crystal  space group  method  remark  result  measured
S₆Se₄Sn₃Zr₂  P3m1  r2SCAN+D3(BJ)  -  density 4.823 g/cm³; mean distance to the nearest neighbour 2.606 Å; lattice constant a 3.720 Å; lattice constant c 30.07 Å; mean distance from the Zr site to its 6 nearest neighbours 2.625 Å  -
amorphous Si₀.₁₅Sb₀.₁₃Te₀.₂₈₈Se₀.₄₃₂  -  a learned potential  -  density 4.486 g/cm³; number density 29.722 atoms/nm³  -
C₄Ta₃Zr  R-3m  r2SCAN meta-GGA  -  density 12.28 g/cm³; cohesive energy 8.29 eV/atom; states at Fermi level 0.276 per eV per atom  -
Mg₈Ni₅O₁₄  P-1  r2SCAN+U  -  density 4.65 g/cm³; energy above competing phases 55 meV/atom  -
Ba₂Ge₂MgO₇  P-42₁m  r2SCAN meta-GGA  -  density 4.72 g/cm³; energy above competing phases -17 meV/atom; cohesive energy 5.39 eV/atom  -
Y6IrGe2  P-62m  r2SCAN meta-GGA  -  density 6.32 g/cm³  -
AuBa₅Zn₄  P4/mmm  r2SCAN meta-GGA  -  density 5.691 g/cm³; mean distance to the nearest neighbour 3.499 Å; lattice constant a 4.032 Å; lattice constant c 20.55 Å; mean distance from the Au site to its 8 nearest neighbours 3.468 Å  -
Al₂As₅In₄N  Pm  r2SCAN meta-GGA  -  density 5.186 g/cm³; mean distance to the nearest neighbour 2.400 Å; lattice constant a 7.069 Å; lattice constant b 4.082 Å; lattice constant c 10.01 Å; β of the conventional cell 90.36 °  -
amorphous Zr₀.₇Al₀.₁₂Nb₀.₁Si₀.₀₈O₁.₉₉  -  r2SCAN+rVV10  a learned potential made the glass  density 5.002 g/cm³; Young's modulus 125.662 GPa; mean coordination of the cations 5.980; mean bond length 2.062 Å; formation energy -3.455 eV/atom  -
Bi₃InTe₆  P2₁/m  r2SCAN+rVV10  -  density 7.05 g/cm³; energy above competing phases 4 meV/atom; cohesive energy 2.83 eV/atom  -
rutile-type zirconium dioxide  P4₂/mnm  r2SCAN meta-GGA  -  density 5.302 g/cm³; mean distance to the nearest neighbour 2.105 Å; lattice constant a 4.868 Å; lattice constant c 3.257 Å; mean distance from Zr to its 6 nearest neighbours 2.106 Å  ZrO2 (phase not stated): density 5.9 g/cm³ (ceramic, given as specific gravity)
amorphous silicon strontium oxynitride (Sr/(Si+Sr) = 0.17, N/(N+O) = 0.19)  -  a learned potential  -  density 2.842 g/cm³; number density 71.095 atoms/nm³; mean coordination of the cations 4.482  -
Ge₃MoNb₄  I4/mcm  r2SCAN meta-GGA  -  density 8.73 g/cm³; energy above competing phases -12 meV/atom; cohesive energy 5.86 eV/atom; states at Fermi level 0.60 per eV per atom  -
Li₆NSb  Cmme  r2SCAN+rVV10  -  density 2.58 g/cm³; energy above competing phases 67 meV/atom; cohesive energy 2.69 eV/atom  -
SnPb3C2Ge2  Pmm2  DFT (PBEsol)  -  density 7.903 g/cm³; mean distance to the nearest neighbour 2.405 Å; lattice constant a 3.841 Å; lattice constant b 4.124 Å; lattice constant c 12.07 Å; mean distance from the Pb site to its 2 nearest neighbours 2.374 Å  -
strontium manganite  Pm-3m  r2SCAN meta-GGA  -  density 5.80 g/cm³; energy above competing phases 39 meV/atom; cohesive energy 5.29 eV/atom  -
Be₂Se₄TeZn₃  R3m  r2SCAN meta-GGA  -  density 5.049 g/cm³; mean distance to the nearest neighbour 2.376 Å; lattice constant a 3.938 Å; lattice constant c 48.31 Å; mean distance from the Be site to its 4 nearest neighbours 2.381 Å  -
GaSnSbSiS6  P-1  optB86b-vdW  -  density 3.54 g/cm³; energy above competing phases 83 meV/atom  -
PbS₃Sn  P4/mbm  r2SCAN meta-GGA  -  density 5.880 g/cm³; mean distance to the nearest neighbour 2.643 Å; lattice constant a 6.744 Å; lattice constant c 5.242 Å; mean distance from the S site to its 2 nearest neighbours 2.543 Å  PbS3Sn (orthorhombic, Pnma): density 5.96 g/cm³
RbAuTe  Pmma  r2SCAN+rVV10  -  density 6.41 g/cm³; energy above competing phases -52 meV/atom; cohesive energy 3.12 eV/atom  -
Hf₂OPd  Cmcm  r2SCAN meta-GGA  -  density 13.29 g/cm³; mean distance to the nearest neighbour 2.365 Å; lattice constant a 3.241 Å; lattice constant b 16.57 Å; lattice constant c 4.460 Å; mean distance from the O site to its 6 nearest neighbours 2.275 Å  -
amorphous Ti₀.₄₈Lu₀.₄Zr₀.₁₂O₁.₈  -  r2SCAN+rVV10  a learned potential made the glass  density 6.42 g/cm³  -
CoMo₆Nb₂  C2/m  DFT (PBEsol)  -  density 9.892 g/cm³; mean distance to the nearest neighbour 2.685 Å; lattice constant a 12.94 Å; lattice constant b 4.434 Å; lattice constant c 5.158 Å; β of the conventional cell 111.5 °  -
CoNbO₆Ra₂  I4/mmm  r2SCAN+U  -  density 8.30 g/cm³; formation energy with spin-orbit coupling -2.654 eV/atom  -
NiGaTe2  I4/mmm  r2SCAN+rVV10  -  density 6.95 g/cm³; energy above competing phases 226 meV/atom; cohesive energy 3.35 eV/atom; states at Fermi level 0.43 per eV per atom  -
InSbSn₃  Cm  r2SCAN+rVV10  -  density 7.26 g/cm³; energy above competing phases 114 meV/atom; cohesive energy 3.13 eV/atom; states at Fermi level 0.42 per eV per atom  -
amorphous Ni60Zr26Al14  -  r2SCAN meta-GGA  a learned potential made the glass  density 7.423 g/cm³; formation energy -0.399 eV/atom  -
Pd₂Te  Pnma  r2SCAN meta-GGA  -  density 9.89 g/cm³; cohesive energy 3.80 eV/atom; states at Fermi level 0.49 per eV per atom  -
MgN₂Th  P3m1  r2SCAN meta-GGA  -  density 7.26 g/cm³; energy above competing phases 96 meV/atom; cohesive energy 5.67 eV/atom  -
Ca₂In₂N₄Sr  P2₁  r2SCAN meta-GGA  -  density 4.87 g/cm³; cohesive energy 3.99 eV/atom  -
GaScZn₂  P4/mmm  r2SCAN meta-GGA  -  density 6.20 g/cm³; energy above competing phases 73 meV/atom; cohesive energy 2.85 eV/atom; states at Fermi level 0.52 per eV per atom  -
DySbSc  P4/nmm  r2SCAN meta-GGA  -  density 7.14 g/cm³; energy above competing phases -64 meV/atom; states at Fermi level 0.63 per eV per atom  -